Computed values

r²SCAN gives Ni14FeSb (#123) a plasma energy of 4.08 eV, a Fermi-surface rms average of vF of 2.39 ×10⁵ m/s, an interconnect figure of merit ρλ of 10.5 ×10⁻¹⁶ Ω m², a smallest intraband plasma frequency of 4.07 eV, a max. plasma freq. of 4.08 eV and a resistivity scaling figure of merit ρλ for the best axis of 10.5 ×10⁻¹⁶ Ω m². r²SCAN gives MnPd3Zn (Cmcm) an electronic density of states at the Fermi level N(EF) of 0.27 per eV per atom. r²SCAN gives Sc2Rh2Ga (Immm) a formation energy from the elements of -0.93 eV atom⁻¹. r2SCAN+rVV10 gives PtAg3Cl8 (#21) a (ρλ)_max (worst transport axis) of 345 ×10⁻¹⁶ Ω m² and a spin polarisation of the current of 11 %. GGA-PBEsol gives Hf7Ta (#139) (in the TaNb7 lattice) a DOS near EF (about ±0.2 eV) of 1.265 states/eV per atom. vdW-DF-cx predicts that SrMgZnN2 (I4mm) (remark: without LO-TO splitting) has an ω_max(Γ) of 715 cm-1. r²SCAN gives ZnAlCrS4 (Imma) (remark: without LO-TO splitting) an ω_max(Γ) of 422 cm-1. PBEsol+DMFT at 600 K with a fixed double counting gives Pd17La2 (#166) (double counting: fixed, bands: pbesol, kelvin: 600) a magnetic-ion share of the DMFT DOS at the gap edge where that share is smaller (0 if gapless or if a wide band sets the gap) of 0.00 %. r2SCAN+rVV10 gives WO9Se3 (#9) an electric field gradient (EFG) Vzz at tungsten nuclei of -15.5 ×10²¹ V/m² and an EFG asymmetry (W) of 0.46. r²SCAN predicts that MnTiYGe2 (#119) has a stiffness matrix element C11 of 134 GPa, a stiffness matrix element C12 of 62.3 GPa, a stiffness matrix element C13 of 58.7 GPa, a stiffness matrix element C33 of 180 GPa, a stiffness matrix element C44 of 65.0 GPa and a stiffness matrix element C66 of 57.0 GPa. r2SCAN+rVV10 with HSE06 band edges gives orthorhombic BaTiO3(010) grown on tetragonal SnO2(100) a valence band offset of BaTiO3 with respect to SnO2 of 0.51 eV and a conduction band offset of BaTiO3 with respect to SnO2 of 1.17 eV. r²SCAN gives 6H-B phase of NiBa3Sb2O9 a calculated direct band gap of 1.16 eV. r²SCAN predicts that LaRb2F6 (#189) has an imaginary part of the dielectric constant due to interband transitions at 0.5 eV of 11, an imaginary part of the dielectric constant due to interband transitions at 0.75 eV of 2.2, an imaginary part of the dielectric constant due to interband transitions at 1 eV of 0.79, an imaginary part of the dielectric constant due to interband transitions at 1.25 eV of 0.17, an imaginary part of the dielectric constant due to interband transitions at 1.5 eV of 0.06 and an imaginary part of the dielectric constant due to interband transitions at 2 eV of 0.14. r²SCAN gives Mg2GeSe4 (#62) an electric field gradient (EFG) Vzz at germanium nuclei of -1.39 ×10²¹ V/m², an EFG asymmetry (Ge) of 0.31, a Ge NQCC (absolute value) of 6.61 MHz and a highest ν_NQR(Ge) of 1.09 MHz. r²SCAN gives CaZnOSe (P63mc) (at 300 K) a lattice contribution to the thermal conductivity along a within one grain of size 100 nm of 4.3 W/m-K, a lattice thermal conductivity κL of an individual 100 nm crystallite along the b axis of 4.3 W/m-K and a κL along c in a single 100 nm grain of 2.4 W/m-K. PBE0 gives F at an interstitial site adjacent to substitutional Sr on the Hf site (F(i)–Sr(Hf)) in monoclinic hafnium oxide (remark: Sr_Hf–F_i(-1) can rearrange into a lower defect; the host may rearrange around Sr_Hf–F_i(-1); Sr_Hf–F_i can rearrange into a lower defect) a transition level (3-/1-) above Ev of 2.62 eV. r²SCAN predicts that Al4Ru5Sc (#123) has a shortest Ru–Al distance of 2.59 Å and a shortest Sc–Ru distance of 2.73 Å. r²SCAN gives WNbSrO6 (#11) a D_calc of 6.52 g/cm^3, a cohesive energy Ec of 6.53 eV atom⁻¹ and a DOS at the Fermi level of 0.218 per eV per atom. HISS gives Nb14ScTa15C15 (#157) a DOS near EF (about ±0.4 eV) of 0.217 states/eV per atom. r2SCAN+rVV10 with HSE06 band edges gives monoclinic Bi2O3(11-1) grown on GaSe(0001) [P63/mmc] a valence band offset of Bi2O3 with respect to GaSe of -0.359 eV and a conduction band offset of Bi2O3 with respect to GaSe of 0.907 eV. r²SCAN predicts that FeSr2N2 (#2) has an electron effective mass at 8° from the b axis of 1.1 mₑ and an effective electron mass at 20° to the a direction of 12 mₑ. r2SCAN0 predicts that Ca6MoWO12 (R-3) (+1% uniaxial strain along [11-20]) has a calculated Eg (direct) of 5.155 eV. r2SCAN+rVV10 with HSE06 band edges predicts that the cubic RuAl(110)/enargite-type Cu3PSe4(010) contact (remark: this method failed a lab check: a barrier's change between two metals on one substrate) has a Schottky barrier Φn of 0.58 eV and a Schottky barrier Φp of 0.49 eV. a fit to the RPA's screening (on r2SCAN's bands) predicts that Al2Ir4Ta3Sb3 (#111) has an inverse screening length of 1.39 Å⁻¹.